DFT results

Calculations on GdKTe2 (space group R-3m, #166) with r2SCAN+rVV10 yield a magnetic moment of 0.00 μ_B/atom.
Calculations on SnZn2Zr2 (space group Cmmm, #65) with DFT (r2SCAN) yield a calculated bandgap energy of 0.00 eV.
Calculations on ZrWS2Se2 (space group P3m1, #156) ((0001) plane strained biaxially by +0.8%) with HSE12s yield a mean density of states in a window of roughly ±0.2 eV centred on EF of 0.215 states/eV per atom.
Calculations on Cs2MgH4 (space group I4/mmm) with DFT (r2SCAN) yield a frequency of the most intense Raman mode of 80 1/cm, an area percentage of the strongest Raman peak of 84, a Raman scattering efficiency of the most intense mode of 120 ×10⁻⁹ per cm per sr, a Raman scattering efficiency dS/dΩ summed over all modes of 140 ×10⁻⁹ per cm per sr and an average ion-clamped dielectric constant of 3.38.
With r2SCAN+rVV10, we obtain for In3AgP2Te2 (space group P-4m2, #115) (remark: without LO-TO splitting) a top zone-centre optical mode of 310 1/cm.
With r2SCAN+rVV10, we obtain for Bi3InPt4Ba2 (space group P-4m2, #115) a width of the hyperbolic frequency range of 0.00 eV and an average imaginary part of the interband relative permittivity (800–2500 nm) of 29.
With DFT (r2SCAN), we obtain for Sc4CSeS2 (space group P2/m) an elastic modulus c11 of 201 GPa, an elastic modulus c12 of 50.5 GPa, an elastic modulus c13 of 63.6 GPa, an elastic modulus c22 of 222 GPa, an elastic modulus c23 of 64.7 GPa and an elastic modulus c33 of 201 GPa.
With DFT (r2SCAN), we obtain for NiMg2La (space group Cmcm, #63) a superconducting gap Δ of 0.15 meV, a relative variation of the superconducting energy gap Δ of 75 %, a London magnetic penetration depth of 76 nm, a superconducting coherence length of 320 nm, a γ (with electron-phonon mass enhancement) of 9.8 mJ/(K² mol of formula units) and a total DOS at the Fermi level (both spins) of 0.68 per eV per atom.